DFT results

Q: What does r²SCAN+rVV10 give for C3H6N8Na2O4 (No. 2)?
A: The electron m* at 6° relative to the a axis is 6.4 m0, the electron effective mass in a direction tilted 17 degrees from the perpendicular to the ab plane is 12 m0 and the me* at 20° from b is 46 m0.

Q: What does HISS give for 3R delafossite YCuO2 (-1% [11-20] uniaxial strain)?
A: The calculated minimum direct band gap is 4.619 eV.

Q: What does DFT-r2SCAN give for CaScNi2Al4 (No. 38)?
A: The reflectivity at 450 nm is 54 %, the reflectivity at 550 nm is 53 %, the reflectivity at 633 nm is 53 % and the reflectivity at 650 nm is 53 %.

Task: estimate the DFT-r2SCAN result for Sm5Si3C (No. 193).
Answer: average volume per atom 24 Å3/atom

Q: What does DFT-r2SCAN give for YPt2Au (No. 119)?
A: The DOS at EF is 0.24 per eV per atom.

Q: What does r²SCAN+SOC give for L12 VPd3 (+4.5% strain along [001], no Poisson relaxation)?
A: The maximum absolute m_orb over all atomic sites is 0.027 Bohr magnetons.

Q: What does TASK give for ordered HgS0.25Se0.75 (No. 8) (in the unit cell of Cd4SSe3) (remark: doubtful: the gap is so narrow that the bands may be crossed or inverted)?
A: The calculated minimum direct band gap is 0.091 eV.

Task: estimate the HSE06 + spin-orbit coupling result for electrons in wurtzite GaAs (P63mc).
Answer: peak τ-scaled power factor σS²/τ at 300 K under the constraint abs(S) ≥ 100 μV K⁻¹ 3.4 ×10¹⁰ W/(m K² s) and peak τ-scaled power factor σS²/τ at 600 K under the constraint abs(S) ≥ 100 μV K⁻¹ 61 ×10¹⁰ W/(m K² s)

Q: What does DFT-r2SCAN give for Sr3Ag3Sn (No. 12)?
A: The total DOS at the Fermi energy calculated with SOC is 0.44 per eV per atom.

Task: estimate the N12 result for Mg2HgSSe2 (P3m1).
Answer: hole conductivity effective mass (directional harmonic mean) 0.279 m0, Hill shear modulus 17.00 GPa, polycrystalline Young's modulus (Hill) 45.84 GPa, c11 79.04 GPa and c12 38.76 GPa

Q: What does r²SCAN+U give for Fe2(SeO4)3 (R-3) (at 300 K)?
A: The lattice heat conductivity is 1.3 W m⁻¹ K⁻¹, the isotopically pure lattice thermal conductivity is 1.3 W m⁻¹ K⁻¹, the κL at 100 nm grain size is 1.2 W m⁻¹ K⁻¹, the lattice thermal diffusivity is 0.60 mm²/s, the isochoric heat capacity per unit volume is 2.10 MJ/(m³ K) and the heat-capacity-weighted anharmonic linewidth (% of frequency) is 4.3.

Task: estimate the DFT-r2SCAN result for CaTaF7 (No. 11).
Answer: convex hull distance ΔE_hull 14 meV atom⁻¹, E_coh per atom 5.58 eV atom⁻¹, mass density 5.41 g/cm3 and formation enthalpy with spin-orbit coupling -3.776 eV atom⁻¹